Simulation summary

* Y4SnPTe2 [Imma, orthorhombic]: PBEsol cell volume V (32 atoms) 862.0 Å³, volume per atom 26.94 Å³
* FeIr2Al3 [P4/mmm]: r2SCAN unit cell volume 76.50 Å³, number of formula units Z 1
* IrCo2GeSi2 [P4mm]: LDA volume of the unit cell (Z = 1) 69.93 Å³
* CaNi2O4 [Pbcm]: HSE06 conventional cell volume 281.1 Å³, number of formula units Z 4
* Rb2Ga2O(BO3)2 [P21/c, monoclinic]: r2SCAN unit cell volume 791.4 Å³, number of atoms in the cell 52
* CsCeGeTe3 [Cmcm, orthorhombic]: r2SCAN+rVV10 unit-cell volume (24 atoms) 950.2 Å³, volume per atom 39.59 Å³
* Sr2PtTeO6 [C2/m, monoclinic]: LDA unit-cell volume 268.5 Å³, number of formula units Z 2
* BaPt2Bi2 [I4/mmm, tetragonal]: PBEsol volume of the conventional unit cell (Z = 2) 268.5 Å³, volume per atom 26.85 Å³
* CaFe2O4-type NaCr2O4: r2SCAN+U+rVV10 unit cell volume (Z = 4) 270.5 Å³
* Zr3N [R-3c, rhombohedral]: rSCAN conventional cell volume (hexagonal axes, 24 atoms) 436.6 Å³, volume per atom 18.19 Å³
* SrCa2MgSi2 [Pmc21, orthorhombic]: r2SCAN+rVV10 cell volume (Z = 2) 313.6 Å³
* scheelite-type BaMoO4 [I41/a, tetragonal]: vdW-DF-C09 volume of the conventional unit cell 391.3 Å³, number of formula units Z 4
* MgGa2GeO6 [R3]: SevenNet-0 (machine-learned potential) cell volume V (hexagonal axes) 301.6 Å³, number of formula units Z 3
* Na3V3O8 [P-3m1, trigonal]: PBE+U unit cell volume 188.3 Å³, number of atoms in the cell 14
* CAtN [R3m, rhombohedral]: rVV10 unit cell volume (hexagonal axes) 237.0 Å³, number of formula units Z 3
* Mg2Cd [C2/c, monoclinic]: PET-OMAD-S (machine-learned potential) cell volume V 252.0 Å³, number of atoms in the cell 12